Na2Cu2HfTe4 (C2/m) / DFT (PBEsol) / lowest optical phonon frequency at Γ (imaginary shown as negative) 23.71 1/cm
LiAlSe2 (I-42d) / r2SCAN+D3(BJ)-ATM / lowest optical phonon frequency at Γ (imaginary shown as negative) 81.23 1/cm / mean high-frequency relative permittivity 4.591 / orientationally averaged refractive index in the long-wavelength limit 2.143 / refractive index difference ne − no 0.041
stannite Cu2HgSiTe4 (I-42m) / WC / lowest optical phonon frequency at Γ (imaginary shown as negative) 31.28 1/cm
FeP2 (I4/mcm) / PET-OMat-S (machine-learned potential) / lowest optical phonon frequency at Γ (imaginary shown as negative) 169.9 1/cm
ZrCuIn2 (P4/mmm), using the ZrAgIn2 cell parameters / HSE06 hybrid DFT / lowest optical phonon frequency at Γ (imaginary shown as negative) 58.73 1/cm
Bi2OS2 (P4/nmm), biaxially strained by +3% in the (001) plane, cell otherwise fixed / r2SCAN+D3(BJ) / lowest optical phonon frequency at Γ (imaginary shown as negative) -102.3 1/cm
NiBi2 (C2/m), +2.4% uniaxial deformation along [001] / HSE06 hybrid DFT / lowest optical phonon frequency at Γ (imaginary shown as negative) 48.32 1/cm
antifluorite Li2Te, biaxially strained by -1.5% in the (001) plane, cell otherwise fixed / DFT (PBEsol) / lowest optical phonon frequency at Γ (imaginary shown as negative) 272.6 1/cm / mean high-frequency relative permittivity 5.114 / orientationally averaged refractive index in the long-wavelength limit 2.261 / refractive index difference ne − no 0.007
B1 ScN, +1.5% uniaxial deformation along [111] / r2SCAN meta-GGA / lowest optical phonon frequency at Γ (imaginary shown as negative) 289.3 1/cm
WMoPtAl (F-43m) / BEEF-vdW / lowest optical phonon frequency at Γ (imaginary shown as negative) 125.5 1/cm
GePbCSn (P-4m2) / DFT (PBEsol) / lowest optical phonon frequency at Γ (imaginary shown as negative) 29.96 1/cm
Sc3ZnS (Pm-3m) / r2SCAN meta-GGA / lowest optical phonon frequency at Γ (imaginary shown as negative) 50.76 1/cm
MnAlGe (I4mm) / DFT-LDA / lowest optical phonon frequency at Γ (imaginary shown as negative) 234.5 1/cm
TiVO4 (Pmma) / SevenNet-0 (machine-learned potential) / lowest optical phonon frequency at Γ (imaginary shown as negative) -125.6 1/cm
Al4PAs3 (Pmm2), -3% uniaxial deformation along [001] / r2SCAN meta-GGA / lowest optical phonon frequency at Γ (imaginary shown as negative) 96.11 1/cm / orientation-averaged phonon thermal conductivity at 300 K 58.02 W/m-K / mean phonon thermal conductivity κph at 300 K, excluding phonon-isotope scattering 58.02 W/m-K
Lu2Al2GaN5 (R-3m) / DFT (PBEsol) / lowest optical phonon frequency at Γ (imaginary shown as negative) 58.51 1/cm / mean high-frequency relative permittivity 8.017 / orientationally averaged refractive index in the long-wavelength limit 2.831 / refractive index difference ne − no -0.059
Sn2SiGeO8 (I-4m2) / r2SCAN+D3(BJ)-ATM / lowest optical phonon frequency at Γ (imaginary shown as negative) 116.1 1/cm / mean high-frequency relative permittivity 3.806 / orientationally averaged refractive index in the long-wavelength limit 1.951 / refractive index difference ne − no 0.056
ZrNbTiN3 (P-3m1) / SevenNet-l3i5 (machine-learned potential) / lowest optical phonon frequency at Γ (imaginary shown as negative) 77.22 1/cm
InAl3N3P (P3m1) / r2SCAN meta-GGA / lowest optical phonon frequency at Γ (imaginary shown as negative) 89.85 1/cm
Pb2Ge3 (C2/m) / PET-OMAD-S (machine-learned potential) (remark: metallic, and in good metals electrons carry most of the heat; the lattice part leaves out scattering by electrons, so may be too high) / lowest optical phonon frequency at Γ (imaginary shown as negative) 29.61 1/cm / orientation-averaged phonon thermal conductivity at 300 K 2.482 W/m-K / mean phonon thermal conductivity κph at 300 K, excluding phonon-isotope scattering 2.504 W/m-K
PdAl (Pmmn), using the NiAl cell parameters / HSE06 hybrid DFT / lowest optical phonon frequency at Γ (imaginary shown as negative) 119.2 1/cm
Hf3Zr (Pm-3m) / DFT (PBEsol) / lowest optical phonon frequency at Γ (imaginary shown as negative) 87.73 1/cm / electron-phonon coupling strength λ 1.120 / conduction-electron mean free path at 300 K 2.199 nm
LaY3Sb2Se2 (Pm) / DFT (PBEsol) / lowest optical phonon frequency at Γ (imaginary shown as negative) 64.36 1/cm
Al3B2As5 (R3m), biaxially strained by -2.4% in the (10-10) plane / HSE06 hybrid DFT / lowest optical phonon frequency at Γ (imaginary shown as negative) 49.21 1/cm